[r2SCAN] LiFeF4 (P21/c): unit cell volume (12 atoms) = 130.2 Å³
[r2SCAN] Mn3FePd4 (P4/mmm) (remark: not the ground state): unit cell volume (Z = 1) = 117.6 Å³
[HSE06] TaWAs2 (Imm2): cell volume (16 atoms) = 264.2 Å³
[SevenNet-l3i5 (machine-learned potential)] LiAg3Mg2C4O12 (P1): unit-cell volume (Z = 1) = 251.3 Å³
[PBEsol+D3(BJ)] BaGa2B2O7 (R32): unit cell volume (hexagonal axes, Z = 3) = 557.2 Å³
[PBEsol] VMo2Si3C6 (P3m1): volume of the unit cell (12 atoms) = 133.9 Å³
[r²SCAN+rVV10] ZrTiSnS6 (P3m1): cell volume V = 195.6 Å³, number of atoms in the cell = 9, volume per atom = 21.73 Å³
[HSE03] LaIr2B2N (I4/mmm): volume of the unit cell = 151.9 Å³, number of atoms in the cell = 12
[HSE06] ordered GaP0.6As0.4 (Imm2): cell volume = 427.4 Å³, number of atoms in the cell = 20, volume per atom = 21.37 Å³
[PBEsol] RbNiO6I (P312): volume of the unit cell = 137.1 Å³, number of formula units Z = 1
[PBE] TaVC2 (P3m1): cell volume V (Z = 3) = 151.1 Å³, volume per atom = 12.59 Å³
[PBE] ordered AlP0.5As0.5 (Cm): volume of the conventional unit cell = 359.5 Å³, number of atoms in the cell = 16
[HSE06] Zn2InTaO6 (R3): unit-cell volume (hexagonal axes) = 342.0 Å³, number of atoms in the cell = 30
[PET-OMat-S+D3(BJ) (machine-learned potential)] BiSbSe3 (Cm): unit cell volume = 542.6 Å³, number of formula units Z = 4, volume per atom = 27.13 Å³
[PET-OMAD-S (machine-learned potential)] MgCd7Te8 (I-42m): cell volume = 1093 Å³, number of formula units Z = 2
[r2SCAN] Sr2H2(BH4)I (R3m): unit cell volume (hexagonal axes, 30 atoms) = 534.3 Å³